First-principles data

matlockite-type CaFCl, -3% (001) biaxial strain by PBEsol (remark: without LO-TO splitting) → maximum zone-center phonon frequency (no LO-TO splitting) 361 cm⁻¹